Simulation summary

Compound & Symmetry & System & Theory & Remark & Seebeck coefficient at 600 K and a carrier concentration of 1e+18 cm⁻³ [uV/K] & Seebeck coefficient at 600 K and a carrier concentration of 1e+19 cm⁻³ [uV/K] & Seebeck coefficient at 600 K and a carrier concentration of 1e+20 cm⁻³ [uV/K] & Seebeck coefficient at 600 K and a carrier concentration of 1e+21 cm⁻³ [uV/K] \\
\hline
Ba3BiN & P63/mmc & holes & HSE06+SOC & - & 468 & 275 & 117 & 51 \\
hexagonal Ba3Ir(CN)3 & P6_3/m, hexagonal & hole carriers & HSE06+SOC & - & 734 & 536 & 337 & 134 \\
hexagonal rubidium selenide (Rb2Se2) & P-62m, hexagonal & free carriers (electrons) & r2SCAN+SOC & The undoped crystal's own electrons and holes change the coefficient by 10 μV/K or more up to 10¹⁸ per cm³ at 900 K, and the second set's often at heavier doping and lower temperature too. Those values hang on the gap, and on giving electrons and holes the same relaxation time. r2SCAN usually makes a gap too narrow. HSE06 gives these bands a gap of 1.74 eV & -604 & -407 & -226 & -98 \\
tetragonal dibarium magnesium disilicate & - & hole carriers & HSE06+SOC & The holes are so heavy that they may hop rather than move in bands, which the calculation assumes & 823 & 624 & 426 & 227 \\